| Crystal | Space group | Method | Result |
|---|---|---|---|
| titanium | Ibam | DFT (PBEsol) | unit cell volume (12 atoms) 200.7 Å³ |
| ordered BeGeP<sub>0.5</sub>As<sub>0.5</sub>Bi | P1 | DFT (r2SCAN) | unit cell volume (8 atoms) 182.9 Å³; volume per atom 22.86 Å³ |
| Ca<sub>5</sub>Ga<sub>2</sub>As<sub>6</sub> | Pbam | r2SCAN+rVV10 | unit cell volume (Z = 2) 612.0 Å³ |
| CuCoSnTe<sub>4</sub> | Imma | PET-OMat-S (machine-learned potential) | unit cell volume (Z = 4) 742.4 Å³ |
| Sr<sub>2</sub>La<sub>2</sub>Cr<sub>3</sub>SbO<sub>12</sub> | C2/m | DFT (r2SCAN) | unit cell volume (40 atoms) 479.2 Å³ |
| CdHgS2 | P3m1 | SevenNet-l3i5 (machine-learned potential) | unit cell volume 106.8 Å³; number of formula units Z 1 |
| GeSi<sub>2</sub>Se<sub>6</sub> | C2/c | r2SCAN+rVV10 | unit cell volume 935.3 Å³; number of atoms in the cell 36 |
| MgZn<sub>3</sub>STe<sub>3</sub> | R3m | DFT (PBEsol) | unit cell volume (hexagonal axes) 644.6 Å³; number of formula units Z 3; volume per atom 26.86 Å³ |
| InCl2Br | C2/m | r2SCAN+D3(BJ) | unit cell volume (Z = 4) 450.5 Å³ |
| Sc<sub>3</sub>C | R-3m | OFR2 | unit cell volume (hexagonal axes) 233.3 Å³; number of atoms in the cell 12; volume per atom 19.44 Å³ |
| PbGeO2Te | I4mm | MACE-MPA-0 (machine-learned potential) | unit cell volume 193.1 Å³; number of formula units Z 2 |
| Rh<sub>2</sub>B<sub>3</sub> | P6<sub>3</sub>/mmc | hybrid DFT (HSE06) | unit cell volume 96.01 Å³; number of formula units Z 2 |
| Sc<sub>4</sub>Au<sub>3</sub>Al | R-3m | DFT (r2SCAN) | unit cell volume (hexagonal axes, 24 atoms) 466.8 Å³ |
| SrCdAsBr | Pmm2 | DFT (PBEsol) | unit cell volume 118.8 Å³; number of formula units Z 1 |
| KGaSnSe<sub>4</sub> | I222 | r2SCAN+D4 | unit cell volume (Z = 2) 433.4 Å³ |
| FrGaF<sub>4</sub> | P4/nmm | DFT (r2SCAN) | unit cell volume 397.4 Å³; number of atoms in the cell 24; volume per atom 16.56 Å³ |